Simulation summary

Calculations on an Al substitutional on Mg in monoclinic Mg1 Na2 O12 Si5 in P2/c, no. 13 with DD-RSH-CAM (remark: further charges may be stable) yield an ε(+/0) − Ev of 8.35 eV, an Ec − ε(+/0) of 1.09 eV, an ε(0/-) − Ev of 8.91 eV and an Ec − ε(0/-) of 0.53 eV.

With LC-ωPBE, we obtain for half-Heusler YNiSb (r²SCAN-relaxed geometry) a calculated minimum vertical gap between the valence and conduction bands of 5.06 eV.

Calculations on Zr2N2Se in P63/mmc with PBEsol, with the gap widened to HSE06's yield an ε∞ (scissor-corrected to the HSE06 gap) of 9.2 and a static relative permittivity εr with the bandgap opened to match HSE06 of 23.4.

Calculations on orthorhombic Co5 Sb1 Y12 in Immm, no. 71 with r²SCAN yield an elastic stiffness constant C11 of 102 GPa, an elastic stiffness constant C12 of 28.6 GPa, an elastic stiffness constant C13 of 40.9 GPa, an elastic stiffness constant C22 of 96.8 GPa, an elastic stiffness constant C23 of 34.7 GPa and an elastic stiffness constant C33 of 104 GPa.

Calculations on In2Si2O7 in C2/m with HSE06+BSE yield a refractive index n at 589 nm with electron-hole interaction of 1.915.

With PBEsol+DMFT at 600 K with a fixed double counting, paramagnetic, we obtain for cubic Ge1 N4 V2 in Fd-3m, no. 227 (double counting: fixed, bands: pbesol, kelvin: 600) a DMFT spectral gap in the paramagnetic state of 0.0 eV, a correlation-induced mass enhancement calculated with DMFT of 1.46, a DMFT electronic specific heat coefficient per formula unit of 19.7 mJ/(mol K²), a DMFT long-time local moment along one axis in the paramagnetic state, maximum over sites of 0.36 μB and a maximum DMFT instantaneous local moment √⟨m_z²⟩ of 1.67 μB.

With r²SCAN with spin–orbit coupling, we obtain for electrons in CsSr2Nb3O10 in P4/mmm a Seebeck coefficient α for a doping density of 1e+18/cm³ at 300 K of -433 μV/K, a Seebeck coefficient α for a doping density of 1e+19/cm³ at 300 K of -235 μV/K and a Seebeck coefficient α for a doping density of 1e+20/cm³ at 300 K of -58 μV/K.

With BEEF-vdW, we obtain for orthorhombic Co1 Fe1 Mn2 in Amm2, no. 38 (-1% biaxial strain parallel to (001)) an electronic density of states near the Fermi level (within about 0.2 eV) of 1.310 states/eV per atom.

Calculations on rhombohedral Rb1 Sb1 Se1 Te1 in R3m, no. 160 with B3PW91 yield a calculated lowest direct bandgap of 2.247 eV.

Calculations on rhombohedral Cd4 Se5 Zn1(11-20) in R3m, no. 160 (slab thickness = 8.5 Å) with optPBE-vdW yield a conduction band minimum below the vacuum level of 4.50 eV.

With r²SCAN, we obtain for orthorhombic Ag1 Cl1 Cs2(001) in Cmcm, no. 63 (slab thickness = 4.9 Å) a conduction band minimum below the vacuum level of 1.56 eV.

Calculations on orthorhombic Al1 Ba2 La1 Te5 in Cmc21, no. 36 with r²SCAN+rVV10 yield a shear modulus of elasticity of 16.1 GPa, a Young modulus of 41.2 GPa, a Poisson's ratio (μ) of 0.28, a D_calc of 5.41 g/cm3, a bulk modulus of 30.6 GPa and a universal anisotropy of 0.95.